Simulation summary

hybrid DFT (HSE06) predicts that selenium substituting for oxygen (Se_O) (site 1 of 2) in CrO2F2 (P2_1/c, #14) (1 out of 16) (remark: doubtful: it includes the strain energy of another functional's geometry) has a substitutional energy of 2.20 eV.
DFT (r2SCAN) predicts that Pb substituting for As (5-fold site) in Ca2Ni3As4 (P4mm) (1 in 16) (remark: doubtful) has a substitutional energy of 1.43 eV.
DFT (r2SCAN) gives Ag substituting for Zr in Co2ZrSi2 (I4/mmm) (1 in 5) a substitutional energy of 3.98 eV.
DFT (r2SCAN) gives arsenic substituting for selenium (As_Se) (site 3 of 4) in ZnCd5S2Se4 (Cm, #8) (1 out of 12) a substitutional energy of 2.28 eV.
HSE06+D3(BJ) predicts that lead substituting for antimony (Pb_Sb) (site 3 of 4) in Sb2S3 (P-1, #2) (1 out of 16) (remark: doubtful: it includes the strain energy of another functional's geometry) has a substitutional energy of 0.94 eV.
WC gives N substituting for Se in rock-salt SnSe (Fm-3m) (1 in 16) (remark: doubtful) a substitutional energy of 2.31 eV.
MACE-MPA-0 (machine-learned potential) gives phosphorus substituting for selenium (P_Se) (site 1 of 2) in ordered MoSe0.5Te1.5 (P1, #1) (1 out of 4) (remark: doubtful: it includes the strain energy of another functional's geometry) a substitutional energy of 0.97 eV.
DFT (PBEsol) gives Rh substituting for Co in delafossite PdCoO2 (R-3m) (1 in 7) a substitutional energy of 1.37 eV.
DFT (r2SCAN) gives bromine substituting for carbon (Br_C) in AgNCO (P2_1/m, #11) (1 out of 8) (remark: doubtful: it includes the strain energy of another functional's geometry) a substitutional energy of 4.90 eV.
PET-MAD-S 1.6 (machine-learned potential) gives Pb substituting for Al in Rh3Ga2Al2 (R-3m) (1 in 8) a substitutional energy of 2.53 eV.
PET-OMat-S (machine-learned potential) predicts that lithium substituting for ruthenium (Li_Ru) in RuB2 (Pmmn, #59) (1 out of 8) has a substitutional energy of 2.32 eV.
DFT (PBEsol) predicts that lithium substituting for indium (Li_In) in D022 InPd3 (1 out of 8) (remark: doubtful) has a substitutional energy of 1.27 eV.